DFT results

At the r2SCAN with HSE06 band edges level, the VNi3/ZnSe(001) interface (remark: this method failed its lab check) shows a Schottky barrier height for electrons of 1.20 eV and a Schottky barrier height for holes of 1.09 eV.
According to hybrid DFT (HSE06), tetragonal Ta2Y3N5O2 in #139 (keeping the La3Ta2N5O2 lattice) has a theoretical electronic band gap of 1.14 eV.
According to DFT (r2SCAN), orthorhombic AlCo3Y3 in #63 has a net magnetization of 0.23 T and a spin polarization at EF of 7 %.
At the DFT (r2SCAN) level, rock-salt BaPo (temperature: 300) shows a c-axis lattice thermal conductivity at 300 K from the Boltzmann transport equation with r2SCAN of 5.58 W/m·K.